According to r2SCAN+rVV10, Mn2RbAsS [I4mm, #107] has a volume of the unit cell (Z = 2) of 233.4 Å³.